Computed values

[r2SCAN] NbHf₃Si₆As₂ [P1̄, no. 2]: cell volume V = 397.9 Å³, number of atoms in the cell = 24
[r2SCAN] FeSeI [Cc, no. 9]: cell volume V (12 atoms) = 390.6 Å³
[r2SCAN] Ni₁₀Ge₂SbO₁₆ [R3̄m, no. 166]: cell volume V (hexagonal axes, 87 atoms) = 875.2 Å³
[r2SCAN] Ru₂MgSb [I4/mmm, no. 139]: cell volume V (Z = 4) = 245.6 Å³, volume per atom = 15.35 Å³
[PBEsol] CrSbF₆ [R3̄, no. 148] (remark: doubtful: two programs disagree under PBEsol): cell volume V (hexagonal axes) = 362.7 Å³, number of atoms in the cell = 24
[r²SCAN+rVV10] CaTe₂ [Pa3̄, no. 205]: cell volume V (12 atoms) = 425.6 Å³
[PBEsol] AlTa₄Si [I422, no. 97]: cell volume V = 195.5 Å³, number of formula units Z = 2
[r2SCAN] Ce5Y2O13 [R3m]: cell volume V (hexagonal axes) = 835.2 Å³, number of formula units Z = 3